| Crystal | Space group | Theory | Result |
|---|---|---|---|
| Cs2Ag2SrBr6 | C2/m | r²SCAN+rVV10 | cell volume V (Z = 2) 809.6 Å³ |
| Co3Cu5 | Fmmm | DFT-r2SCAN | cell volume V (32 atoms) 363.1 Å³; volume per atom 11.35 Å³ |
| orthorhombic TaRh6In5 | Cmmm, No. 65 | DFT-PBEsol | cell volume V (Z = 2) 387.4 Å³ |
| tetragonal LiNbO3 | P4/mbm, No. 127 | SevenNet-l3i5 (machine-learned potential) | cell volume V 118.5 Å³; number of formula units Z 2 |